| formula | space group | experiment | functional | result |
|---|---|---|---|---|
| NbPdGa | I4mm | - | r²SCAN | shear modulus 74.7 GPa; Young's modulus 197 GPa; Poisson ratio 0.32; density 9.61 g/cm³; hydrostatic bulk modulus 183 GPa; universal anisotropy index 0.49 |
| Fe4Ge | I4/m | - | r²SCAN | shear modulus 56 GPa |
| ZnAl2 | P-3m1 | - | r²SCAN | shear modulus 30.0 GPa; Young's modulus 81.0 GPa; Poisson ratio 0.35; density 4.26 g/cm³; hydrostatic bulk modulus 90.8 GPa; universal anisotropy index 0.00 |
| Cr3Rh7 | C2/m | - | r²SCAN | shear modulus 138 GPa; Young's modulus 343 GPa; Poisson ratio 0.24; density 10.7 g/cm³; hydrostatic bulk modulus 224 GPa; universal anisotropy index 0.46 |
| Tl2TiF6 | P-3m1 | - | r2SCAN+U+rVV10 | shear modulus 14 GPa; Young's modulus 37 GPa |
| CaVP2O7 | P-1 | - | r2SCAN+U | shear modulus 48.8 GPa; Young's modulus 122 GPa; Poisson ratio 0.25; density 3.43 g/cm³; hydrostatic bulk modulus 75.7 GPa; universal anisotropy index 1.1 |
| Sc3RuGa3Sn2 | P-62m | - | r²SCAN | shear modulus 46.6 GPa; Young's modulus 118 GPa; Poisson ratio 0.27; density 6.42 g/cm³; hydrostatic bulk modulus 84.2 GPa; universal anisotropy index 0.40 |
| Tb3SbO7 | Cmcm | - | r²SCAN | shear modulus 96.2 GPa; Young's modulus 244 GPa; Poisson ratio 0.27; density 8.03 g/cm³; hydrostatic bulk modulus 173 GPa; universal anisotropy index 0.04 |
| C4H7LiO2 | P21/c | - | r2SCAN+rVV10 | shear modulus 6.7 GPa; Young's modulus 17.2 GPa; Poisson ratio 0.29; density 1.28 g/cm³; hydrostatic bulk modulus 12.7 GPa; universal anisotropy index 1.6 |
| W2Cr3Fe | R-3m | - | r²SCAN | shear modulus 103 GPa; Young's modulus 274 GPa; Poisson ratio 0.33; density 12.5 g/cm³; hydrostatic bulk modulus 275 GPa; universal anisotropy index 0.19 |
| Y2CoRuZn | Imm2 | - | r²SCAN | shear modulus 32.0 GPa; Young's modulus 86.3 GPa; Poisson ratio 0.35; density 6.93 g/cm³; hydrostatic bulk modulus 94.5 GPa; universal anisotropy index 0.37 |
| anti-bixbyite Mg3N2 | - | density 2.72 g/cm³ (X-ray density) | r²SCAN | shear modulus 85.6 GPa; Young's modulus 207 GPa; Poisson ratio 0.21; density 2.74 g/cm³; hydrostatic bulk modulus 119 GPa; universal anisotropy index 0.07 |
| Mo2O4(PO4) | P2_12_12_1 | - | r2SCAN+U | shear modulus 66.6 GPa; Young's modulus 149 GPa; density 3.87 g/cm³; hydrostatic bulk modulus 62.7 GPa; universal anisotropy index 0.24 |
| NiCrRhO4 | Imma | - | r2SCAN+U | shear modulus 64 GPa; Young's modulus 172 GPa |
| Hf2Ni4GaAl | P-3m1 | - | r²SCAN | shear modulus 76.6 GPa; Young's modulus 200 GPa; Poisson ratio 0.31; density 10.1 g/cm³; hydrostatic bulk modulus 171 GPa; universal anisotropy index 0.07 |
| Zr2Co3Si5 | Ibam | - | r²SCAN | shear modulus 97 GPa; Young's modulus 248 GPa |
| Ba3LaSe4 | Cmmm | - | r2SCAN+rVV10 | shear modulus 27.2 GPa; Young's modulus 68.6 GPa; Poisson ratio 0.26; density 5.37 g/cm³; hydrostatic bulk modulus 48.3 GPa; universal anisotropy index 1.5 |
| NaPrTe2 | R-3m | - | r2SCAN+rVV10 | shear modulus 19.7 GPa; Young's modulus 48.9 GPa |
| Hf3VIn2C2 | P3m1 | - | r²SCAN | shear modulus 98.3 GPa; Young's modulus 236 GPa; Poisson ratio 0.20; density 10.5 g/cm³; hydrostatic bulk modulus 130 GPa; universal anisotropy index 0.02 |
| Ba5GaAl5 | P-6m2 | - | r²SCAN | shear modulus 17.1 GPa; Young's modulus 42.8 GPa; Poisson ratio 0.25; density 4.17 g/cm³; hydrostatic bulk modulus 28.5 GPa; universal anisotropy index 0.13 |
| CaLa2GeN | P4/mmm | - | r²SCAN | shear modulus 46.5 GPa; Young's modulus 115 GPa; Poisson ratio 0.24; density 5.53 g/cm³; hydrostatic bulk modulus 72.8 GPa; universal anisotropy index 0.19 |
| CrNi3Sb4 | P-3m1 | - | r²SCAN | shear modulus 53 GPa; Young's modulus 137 GPa |
| NbNi12Ga3 | P4/mmm | - | r²SCAN | shear modulus 96.8 GPa; Young's modulus 252 GPa; Poisson ratio 0.30; density 9.24 g/cm³; hydrostatic bulk modulus 210 GPa; universal anisotropy index 0.75 |
| ordered In0.5Ga0.5Bi | P4/nmm | - | r2SCAN+rVV10 | shear modulus 14 GPa; Young's modulus 37 GPa |
| Mg5Rh2 | R-3m | - | r²SCAN | shear modulus 38.5 GPa; Young's modulus 98.0 GPa; Poisson ratio 0.27; density 4.50 g/cm³; hydrostatic bulk modulus 71.5 GPa; universal anisotropy index 0.77 |
| Rh2PdPt3 | P4/mmm | - | r²SCAN | shear modulus 94.8 GPa; Young's modulus 252 GPa; Poisson ratio 0.33; density 16.8 g/cm³; hydrostatic bulk modulus 246 GPa; universal anisotropy index 0.31 |
| cubic MgO2 | - | density 3.3 g/cm³ | r²SCAN | shear modulus 93.7 GPa; Young's modulus 231 GPa; Poisson ratio 0.23; density 3.31 g/cm³; hydrostatic bulk modulus 143 GPa; universal anisotropy index 0.00 |
| ordered In0.5Ga0.5N | I-42d | - | r²SCAN | shear modulus 79 GPa; Young's modulus 204 GPa |
| NbNiCuZn | P4mm | - | r²SCAN | shear modulus 61.1 GPa; Young's modulus 163 GPa; Poisson ratio 0.34; density 8.81 g/cm³; hydrostatic bulk modulus 168 GPa; universal anisotropy index 2.3 |
| Ba2Zn4Ge3Bi | P-4m2 | - | r²SCAN | shear modulus 29.9 GPa; Young's modulus 76.1 GPa; Poisson ratio 0.27; density 6.87 g/cm³; hydrostatic bulk modulus 56.2 GPa; universal anisotropy index 0.30 |
| Li2SnF6 | P4_2/mnm | - | r²SCAN | shear modulus 30.9 GPa; Young's modulus 78.1 GPa; Poisson ratio 0.26; density 4.07 g/cm³; hydrostatic bulk modulus 54.9 GPa; universal anisotropy index 0.64 |
| Fe2(C2O4)(HPO4)2·4H2O | P21/c | - | r2SCAN+U | shear modulus 17 GPa; Young's modulus 43 GPa |